Q: What does DFT-r2SCAN give for monoclinic strontium aluminum tantalum oxide (SrAlTaO5) in C2/c, #15 (at 300 K)?
A: The frequency below which heat is carried in 100 nm grains (50%) is 90 cm-1 and the frequency below which heat is carried in 100 nm grains (90%) is 375 cm-1.

Task: estimate the HSE06+D3 result for monoclinic CuMnO2 (remark: in its own antiferromagnetic order).
Answer: net magnetic moment 0.00 μB per atom

Q: What does r2SCAN+rVV10 give for K2CePu2S6 in C2/m?
A: The sizes of spin moments (with spin-orbit coupling, Ce) is 0.70 μB, the sizes of spin moments (with spin-orbit coupling, Pu) is 4.31 μB and the net spin moment (with spin-orbit coupling) is 9.68 μB per formula unit.

Q: What does MACE-MPA-0 (machine-learned potential) give for orthorhombic intermetallic ScNiZn in Imma, #74?
A: The shear modulus (Hill average) is 41.82 GPa, the Young's modulus (Hill average) is 110.3 GPa, the highest zone-centre vibration of the computed cell is 261.8 cm⁻¹, the Poisson's ratio (Hill average) is 0.319, the longitudinal speed of sound in a polycrystal is 5.032 km/s and the transverse speed of sound in a polycrystal is 2.596 km/s.